{"formula": "orthorhombic Rb2AgCuBr5", "sg": "Cmc21", "xc": "r2SCAN+U+rVV10", "total magnetic moment per atom [μB per atom]": 0.00}
{"formula": "tetragonal LiCa2FeN2", "sg": "P42/mnm", "xc": "r2SCAN meta-GGA", "elongation of the equilibrium morphology": 1, "flatness of the Wulff construction": 1.1, "⟨γ⟩_Wulff [J/m2]": 1.043, "5 nm particle formation energy [eV/atom]": -0.627}
{"formula": "orthorhombic HfCoAs", "sg": "Pnma", "xc": "r2SCAN meta-GGA", "vibrational Helmholtz free energy at 50 K [meV per atom]": 33, "vibrational Helmholtz free energy at 100 K [meV per atom]": 30, "vibrational Helmholtz free energy at 200 K [meV per atom]": 14, "vibrational Helmholtz free energy at 298 K [meV per atom]": -14, "vibrational Helmholtz free energy at 600 K [meV per atom]": -140, "vibrational Helmholtz free energy at 1000 K [meV per atom]": -368}
{"formula": "Sc2Ir3Ga", "sg": "P63/mmc", "xc": "r2SCAN meta-GGA", "volume per atom [Å^3/atom]": 16.4}
{"formula": "alpha-thorium chloride", "xc": "r2SCAN + spin-orbit coupling", "spin splitting ΔEVB [meV]": 0.00, "linear-in-k valence-band spin-splitting parameter [eV Å]": 0.00, "spin splitting ΔCB [meV]": 0.00, "conduction-band spin-splitting coefficient α [eV Å]": 0.00}
{"formula": "orthorhombic CrMn2Ir5", "sg": "Pbam", "xc": "r2SCAN meta-GGA", "calculated bandgap [eV]": 0.00}
{"formula": "tetragonal SrScZn2", "sg": "P4/mmm", "xc": "r2SCAN meta-GGA", "average atomic basin volume of strontium from Bader analysis [Å^3]": 20.9, "average atomic basin volume of scandium from Bader analysis [Å^3]": 13.1, "average atomic basin volume of zinc from Bader analysis [Å^3]": 29.1}
{"formula": "Cr2CoB2", "sg": "P4/mbm", "case": "neutral B vacancy, 40-atom cell", "xc": "HSE06 hybrid DFT", "N(E) within ~0.4 eV of EF [states/eV per atom]": 0.218, "spin polarization P close to the Fermi level [%]": 7.24, "total spin magnetic moment of the cell [μ_B]": 42.08, "max. atomic spin moment ms [μ_B]": 2.042}
{"formula": "TiRuGa", "sg": "Imma", "xc": "DFT (PBEsol)", "ΔHf [eV/atom]": -0.39}
{"formula": "triclinic RuP3", "sg": "P-1", "case": "P vacancy (VP), Wyckoff site 2i, x = 0.16, y = 0.78, z = 0.34", "xc": "HSE06 hybrid DFT", "remark": "further charges may be stable", "(3−/2−) thermodynamic transition level above the valence band edge [eV]": 1.86}
{"formula": "Sr3In4Sn2", "sg": "C2/m", "case": "119Sn Mössbauer spectrum", "xc": "r2SCAN meta-GGA", "Sn isomer shift δ (vs. CaSnO3 or SnO2) [mm/s]": 1.91, "electric quadrupole splitting at the tin nucleus [mm/s]": 1.52, "electric field gradient Vzz at Sn [×10²¹ V/m²]": -18.0, "Sn quadrupolar asymmetry parameter ηQ": 0.33}
{"formula": "monoclinic LaAu2O4", "sg": "C2/c", "xc": "r2SCAN meta-GGA", "distance to the convex hull [meV per atom]": 56, "cohesion energy [eV/atom]": 4.64, "density [g cm⁻³]": 10.04, "ΔEf with SOC [eV/atom]": -1.493}
{"formula": "orthorhombic MgGaF5", "sg": "P212121", "xc": "r2SCAN meta-GGA", "average Mg vibrational frequency ωav [1/cm]": 335, "average Ga vibrational frequency ωav [1/cm]": 252, "average F vibrational frequency ωav [1/cm]": 325}
{"formula": "rhombohedral Ba2AuN", "sg": "R3m", "xc": "MS-B86bl", "directional harmonic mean hole mass ⟨1/mh*⟩⁻¹ [m_0]": 1.342, "energy relative to the R-3m phase [meV per atom]": 2.01}
{"formula": "Ti6Nb2Al", "sg": "C2/m", "xc": "r2SCAN meta-GGA", "volume per atom [Å^3/atom]": 17.2}
{"formula": "monoclinic GePN3", "sg": "P21", "xc": "r2SCAN meta-GGA", "average atomic basin volume of germanium from Bader analysis [Å^3]": 8.5, "average atomic basin volume of phosphorus from Bader analysis [Å^3]": 3.5, "average atomic basin volume of nitrogen from Bader analysis [Å^3]": 15.9}